First-principles data

r²SCAN+rVV10 run on titanium ditelluride (P6_3mc, No. 186) finished: Fermi-level density of states = 0.45 per eV per atom
DFT (r2SCAN) run on stannite CdCu2GeTe4 finished: total magnetic moment per atom = 0.0 μ_B/atom
DFT (r2SCAN) run on Al2Ir3Ta (P4/mmm, No. 123) finished: Fermi-level density of states g(EF) in the presence of SOC = 0.27 per eV per atom, E_coh (SOC) = 6.58 eV atom⁻¹
r²SCAN+rVV10 run on NaS6Sb2U (R3, No. 146) finished: mn* parallel to the (001) plane = 6.6 mₑ, me*[001] = 13 mₑ
MS2 run on platinum disulfide (P6_3mc, No. 186), sheet, 4 layers (remark: doubtful) finished: surface ionization energy = 6.1 eV
r²SCAN+rVV10 shifted to the HSE06 gap run on I2NdNpO2 (P4mm, No. 99) finished: real part of the refractive index at 589 nm with the electric field perpendicular to c = 2.20, refractive index along the c axis at 589 nm = 2.07
DFT (r2SCAN) run on AgHf7Pd16Sn8 (Fm-3m, No. 225) finished: total magnetic moment per atom = 0.0 μ_B/atom
DFT (r2SCAN) run on FePt3 (Pmmm) finished: on-site magnetic moment m_Fe = 3.43 μB; vs lab value: FePt3 (phase not stated): ordered moment 3.3 μB (for Fe)
r²SCAN with HSE06's shift run on GeSeS glass (atomic ratio Ge:Se:S = 30:52:18) (remark: a learned potential made the glass) finished: index of refraction (n) for 1550 nm light = 2.359
HISS run on InTe (Fm-3m), -1% uniaxial strain along [111] (remark: without LO-TO splitting) finished: ω_max(Γ) = 77 cm-1
DFT (r2SCAN) run on (10-14) Ba4Nb2O9 surface (P6_3/m, No. 176), outermost layer 3 O, subsurface NbO2, from the bulk band edges finished: surface ionization energy = 5.2 eV
DFT (r2SCAN) run on La3Ga4Ge2 (C2/m) finished: Fermi-level density of states = 0.32 per eV per atom
DFT (r2SCAN) run on Co2IrZr2 (Immm, No. 71) finished: second-order elastic constant C44 = 26.5 GPa, second-order elastic constant C55 = 31.6 GPa, second-order elastic constant C66 = 69.2 GPa
hybrid DFT (HSE06) run on Al7As4Sb3 (R3m, No. 160) finished: theoretical minimum direct energy gap = 1.229 eV
r²SCAN with HSE06 band edges run on Ca6HfO8 (Fm-3m), interstitial Hf, in the growth that favours it most (remark: further charges may be stable) finished: charge-state +1 formation energy (EF at the VB maximum) = -0.36 eV, charge-state 0 formation energy (EF at the VB maximum) = 4.38 eV, charge-state -1 formation energy (EF at the VB maximum) = 9.83 eV
HSE03 run on As2CaPd (Cmcm, No. 63) finished: theoretical energy gap = 0.0 eV
r²SCAN+rVV10 run on (100) Ba2HfS6Sn surface (P2_1/c, No. 14) finished: specific surface energy = 0.6 J m-2
vdW-DF2 run on W2MoO6 (P-31m) finished: heat of formation = -2.1 eV atom⁻¹
DFT (r2SCAN) run on Pt5Rh7 (C2/m, No. 12) finished: cell length a = 11.59 angstrom, unit cell dimension b = 3.849 angstrom, lattice constant c = 8.644 angstrom, lattice angle β of the conventional cell = 116.6 deg
DFT (r2SCAN) run on CoRuScTa (F-43m, No. 216) finished: magnitude of the Co spin magnetic moment with spin-orbit coupling = 1.42 μB, total spin magnetic moment with spin-orbit coupling = 1.05 μB per formula unit
r²SCAN+rVV10 run on Br6NbTl2 (P2_1/c, No. 14) finished: heat of formation = -1.0 eV atom⁻¹
DFT (r2SCAN) run on Y6Mg5Sn (Cmmm) finished: total magnetic moment per atom = 0.0 μ_B/atom
r²SCAN+rVV10 run on Bi2Se7Sn4 (C2/m, No. 12) finished: heat of formation = -0.4 eV atom⁻¹
DFT (r2SCAN) run on B2O6PbSn (R-3, No. 148) finished: volume = 12 Å3/atom
r²SCAN with spin–orbit coupling run on RbCrCl3 (C2/c) finished: magnetic anisotropy constant K = 0.12 MJ/m³, magnetic anisotropy energy (MAE) = 0.10 meV per magnetic atom
r²SCAN and r²SCAN+rVV10 run on AsO4P (Pnma, No. 62) finished: low-frequency dielectric constant = 8
r²SCAN+rVV10 run on GaGeSe glass (atomic ratio Ga:Ge:Se = 29:13:58) (remark: a learned potential made the glass) finished: harmonic specific heat at 500 K = 0.324 J g⁻¹ K⁻¹, harmonic specific heat at 600 K = 0.326 J g⁻¹ K⁻¹
r²SCAN+rVV10 run on BaTiO3(210) [P4mm]/CuAlTe2(110) [I-42d] stack finished: work of separation (WoS) = 1.01 J m-2, shortest interatomic distance across the interface = 1.74 angstrom
DFT (r2SCAN) run on GdN3W (Pna2_1, No. 33) finished: shear modulus of elasticity = 79 GPa, Young's modulus = 209 GPa
r²SCAN+U+rVV10 run on CsKCuCl4 (P21/m) finished: mean Bader basin volume V_Bader of Cs = 37.5 Å^3, mean Bader basin volume V_Bader of K = 20.9 Å^3, mean Bader basin volume V_Bader of Cu = 12.4 Å^3, mean Bader basin volume V_Bader of Cl = 32.6 Å^3
hybrid DFT (HSE06) run on quartz-type germanium dioxide, Si-for-Ge substitution next to a Ge vacancy (remark: the host may rearrange around Si_Ge–v_Ge(-2); Si_Ge–v_Ge can rearrange into a lower defect) finished: metastable double acceptor level (-/2-) above Ev = 3.62 eV, metastable double acceptor level (-/2-) below Ec = 1.85 eV, metastable triple acceptor level (2-/3-) above Ev = 5.12 eV, metastable triple acceptor level (2-/3-) below Ec = 0.35 eV
DFT (r2SCAN) run on BPt2 (P6_3/mmc, No. 194) finished: average partial charge on platinum by Bader partitioning = -0.26 e, average partial charge on boron by Bader partitioning = 0.52 e